Calculated properties

Calculations on the (001) face of SnSr3S4 (I4/mmm, No. 139) (top layer SrSnS2, then Sr2S2, from the bulk band edges) with HSE06 hybrid DFT yield a CBM depth below vacuum of 2.73 eV. With HSE06 hybrid DFT, we obtain for the (101) face of Ga2ZnGeN4 (I-42m, No. 121) (top layer a half layer of Zn, then N, from the bulk band edges) a CBM depth below vacuum of 3.35 eV. With HSE06 hybrid DFT, we obtain for the (001) face of BaSnAs2O8 (C2/m, No. 12) (top layer a half layer of Ba, then O, from the bulk band edges) a CBM depth below vacuum of 0.78 eV. Calculations on the (100) face of Fe2Rb8O7 (P21/c, No. 14) (top layer O, then Rb, from the bulk band edges) with HSE06 hybrid DFT yield a CBM depth below vacuum of 0.22 eV. Calculations on the (100) surface of SrZnO2 (Pnma) (14.5 Å film) with HSE06 hybrid DFT (remark: doubtful: the cells may differ in a second way, such as a distortion that only some of them made, so their differences needn't come from the stated change) yield a CBM depth below vacuum of 3.55 eV. Calculations on the (100) face of beta-Mo3Fe2O12 (top layer O, then O and MoO, from the bulk band edges) with HSE06 hybrid DFT yield a CBM depth below vacuum of 5.48 eV. Calculations on the (10-10) surface of Bi6WO12 (R-3) (ending in Bi over BiO (out of BiO2), half a plane of O, O (out of BiO2) and BiO2, from the bulk band edges) with r2SCAN meta-GGA yield a CBM depth below vacuum of 2.05 eV. With r2SCAN meta-GGA, we obtain for the (110) face of hollandite-type MnO2 (film thickness 13.7 Å) (remark: not the ground state) a CBM depth below vacuum of 7.11 eV. Experiment gives MnO2 (β, P42/mnm) a surface electron affinity of 5.29 eV (pyrolytic, n-type, high vacuum after heat treatment). With r2SCAN meta-GGA, we obtain for the (11-20) face of SnGe4S4Te (R3m, No. 160) (film thickness 7.8 Å) a CBM depth below vacuum of 3.97 eV. With r2SCAN+U, we obtain for the (11-1) face of MoNbSr2O6 (C2/m, No. 12) (top layer Sr2O2, then O, from the bulk band edges) a CBM depth below vacuum of 0.84 eV. Calculations on the (100) face of Ca2BN2H (Pnma, No. 62) (top layer Ca, then H, from the bulk band edges) with r2SCAN meta-GGA yield a CBM depth below vacuum of 0.16 eV. With HSE06 hybrid DFT, we obtain for the (0001) face of Al2MgSe4 (R-3m, No. 166) (top layer Se, then Al, from the bulk band edges) a CBM depth below vacuum of 3.36 eV. Calculations on the (100) surface of ScBiS3 (P21/m) (6.1 Å film) with HISS+SOC yield a CBM depth below vacuum of 4.71 eV. Calculations on the (11-20) face of AuKCl2 (P63/mmc, No. 194) (film thickness 7.4 Å) with r2SCAN meta-GGA yield a CBM depth below vacuum of 2.02 eV. With HSE06 hybrid DFT, we obtain for the (11-1) face of SnCdCu2Te3S (Cm, No. 8) (top layer a half layer of Cd, then S, from the bulk band edges) a CBM depth below vacuum of 4.87 eV. Calculations on the (001) surface of In7GaO12 (C2/c) (ending in InO2 over InGaO2, from the bulk band edges) with HSE06 hybrid DFT yield a CBM depth below vacuum of 4.37 eV. Calculations on the (110) face of VAlO4 (Cmcm, No. 63) (film thickness 9.1 Å) with WC yield a CBM depth below vacuum of 6.55 eV. Calculations on the (110) surface of CaTaO2N (Pmc21) (ending in O over Ta, O and Ca2ON, from the bulk band edges) with r2SCAN meta-GGA yield a CBM depth below vacuum of 3.41 eV. With r2SCAN+rVV10, we obtain for the (101) surface of Cs2PdH4 (P42/mnm) (ending in Cs over 2 H, from the bulk band edges) a CBM depth below vacuum of 0.93 eV. With HSE12+SOC, we obtain for the (10-10) surface of PbSe (P63/mmc) (14.6 Å film) a CBM depth below vacuum of 4.31 eV. Experimentally, PbSe (Fm-3m) has a surface electron affinity of 4.2 eV. With r2SCAN meta-GGA, we obtain for the (001) face of BaCuPO4F (P212121, No. 19) (top layer BaO, then O, from the bulk band edges) a CBM depth below vacuum of 3.31 eV. With r2SCAN meta-GGA, we obtain for the (110) face of SrBa2SeO6 (Fm-3m, No. 225) (film thickness 8.8 Å) a CBM depth below vacuum of 2.79 eV. With r2SCAN+rVV10, we obtain for the (10-10) face of wurtzite CuI (top layer CuI, then CuI, from the bulk band edges) a CBM depth below vacuum of 3.10 eV. In the lab, CuI (F-43m) shows a surface electron affinity of 3 eV. Calculations on the (111) face of ZnCu2O4 (Fd-3m, No. 227) (top layer Zn, then 3 O, from the bulk band edges) with r2SCAN meta-GGA yield a CBM depth below vacuum of 6.92 eV. With HSE06 hybrid DFT, we obtain for the (11-1) face of PbAg2O2 (C2/c, No. 15) (top layer a half layer of Ag, then PbO, from the bulk band edges) a CBM depth below vacuum of 2.97 eV. With rev-vdW-DF2, we obtain for the (11-20) face of LaK3Br6 (R-3, No. 148) (film thickness 4.1 Å) a CBM depth below vacuum of 3.84 eV. Calculations on the (101) face of HfBa2S4 (I4/mmm, No. 139) (top layer a half layer of S, then Ba, from the bulk band edges) with r2SCAN+rVV10 yield a CBM depth below vacuum of 3.76 eV. Calculations on the (10-11) face of Bi2BaLi4 (R-3m, No. 166) (film thickness 12.4 Å) with r2SCAN+D3(BJ) yield a CBM depth below vacuum of 2.11 eV. With r2SCAN+U, we obtain for the (1-11) face of SrCo2P2O8 (P-1, No. 2) (top layer O, then Co, from the bulk band edges) a CBM depth below vacuum of 2.69 eV. With HSE06 hybrid DFT, we obtain for the (001) face of Au2BaSiTe4 (I222, No. 23) (top layer AuTe2, then BaSi, from the bulk band edges) a CBM depth below vacuum of 4.30 eV. With r2SCAN+rVV10, we obtain for the (100) face of ordered CdTe0.75Se0.25 (P-43m, No. 215) (top layer a half layer of Cd, then 2 Te, from the bulk band edges) a CBM depth below vacuum of 4.33 eV. Calculations on Pt substituting for Ni in a sheet of Sn2NiF6 (1 in 4) with r2SCAN meta-GGA (remark: doubtful) yield a CBM depth below vacuum of 4.60 eV.